DFT results

Compound & Symmetry & Functional & Result \\
\hline
quadruple perovskite Mn$_4$Cu$_3$YO$_{12}$ & - & r2SCAN meta-GGA & energy above hull 4 meV/atom; cohesive energy 5.06 eV/atom; states at Fermi level 0.20 per eV per atom; unenhanced Sommerfeld coefficient 9.6 mJ/(mol K²); density 6.07 g/cm³ \\
CuAgBaBr$_5$ & C2/c, no. 15 & r²SCAN+rVV10 & energy above hull 65 meV/atom; cohesive energy 3.28 eV/atom; states at Fermi level 0.31 per eV per atom; unenhanced Sommerfeld coefficient 5.84 mJ/(mol K²); density 4.89 g/cm³ \\
LuSBr & Pmmn, no. 59 & r²SCAN+rVV10 & isochoric heat capacity (50 K) 28.2 J/(mol K); isochoric heat capacity (100 K) 49.8 J/(mol K); isochoric heat capacity (200 K) 66.0 J/(mol K); isochoric heat capacity (298 K) 70.5 J/(mol K); isochoric heat capacity (600 K) 73.8 J/(mol K); isochoric heat capacity (1000 K) 74.4 J/(mol K) \\
InPd$_4$Sr$_2$As$_3$ & P-4m2, no. 115 & r2SCAN meta-GGA & energy above hull 76 meV/atom; cohesive energy 3.90 eV/atom; states at Fermi level 0.54 per eV per atom; unenhanced Sommerfeld coefficient 12.7 mJ/(mol K²); density 7.59 g/cm³ \\
Pt$_4$Pd$_3$V$_2$ & C2/m, no. 12 & r2SCAN meta-GGA & energy above hull 13 meV/atom; cohesive energy 5.34 eV/atom; states at Fermi level 0.85 per eV per atom; unenhanced Sommerfeld coefficient 17.91 mJ/(mol K²); density 15.15 g/cm³; formation energy with spin-orbit coupling -0.398 eV/atom \\
Al$_8$Cu$_6$Mg & R-3, no. 148 & r2SCAN meta-GGA & energy above hull 35 meV/atom; cohesive energy 3.78 eV/atom; states at Fermi level 0.25 per eV per atom; unenhanced Sommerfeld coefficient 8.7 mJ/(mol K²); density 4.65 g/cm³ \\
Sn$_4$CuPt$_3$Sr$_2$ & P-4m2, no. 115 & r2SCAN meta-GGA & energy above hull 17 meV/atom; cohesive energy 4.50 eV/atom; states at Fermi level 0.42 per eV per atom; unenhanced Sommerfeld coefficient 9.8 mJ/(mol K²); density 9.39 g/cm³; formation energy with spin-orbit coupling -0.718 eV/atom \\
Bi9Sb & Cm & r²SCAN+rVV10 & energy above hull 4 meV/atom; cohesive energy 2.57 eV/atom; states at Fermi level 0.06 per eV per atom; unenhanced Sommerfeld coefficient 1.5 mJ/(mol K²); density 9.47 g/cm³; formation energy with spin-orbit coupling 0.005 eV/atom \\